CoPt7 (I4/mmm); PBEsol; calculated E_g: 0.00 eV
InGeSe (R3̄m, No. 166); GW (G₀W₀@HSE06); calculated E_g: 1.03 eV
Ag3Ga2AlSe6 (I-4); HSE06; calculated E_g: 1.69 eV
Sc₆As₃Se₂S (C2/m, No. 12); r²SCAN; calculated E_g: 0.00 eV
CoRh₂TiO₆ (R3, No. 146); r2SCAN+U; calculated E_g: 1.46 eV
LaNiPd (P6̄m2, No. 187); r²SCAN; calculated E_g: 0.00 eV
Sc₂SiSe (Cmcm, No. 63); HSE06; calculated E_g: 0.00 eV
PdIn (P63/mmc); LDA (VWN); calculated E_g: 0.00 eV; vs observed: PdIn (B2, Pm-3m): band gap = 0 eV (a metal, no gap)
Cr₂MoSe₄Te₂ (P3m1, No. 156), P = 4.5 GPa; BEEF-vdW (remark: not the ground state; doubtful); calculated E_g: 0.00 eV
BaPdCu₂ (R3m, No. 160); r²SCAN; calculated E_g: 0.00 eV
ScInGaN3 (P3m1), at 6 GPa; SCAN0; calculated E_g: 3.91 eV
Y₂Pt₆P (R3̄m, No. 166); PBEsol; calculated E_g: 0.00 eV
KPuO₂(NO₃)₃ (C2/c, No. 15); HSE06; calculated E_g: 3.50 eV
AlCl₃ (C2/m, No. 12); r2SCAN0; calculated E_g: 8.01 eV
SrZr₄N₆ (P2/m, No. 10); r²SCAN; calculated E_g: 1.60 eV
Sr₂VMoO₆ (Fmm2, No. 42); HSE06; calculated E_g: 1.11 eV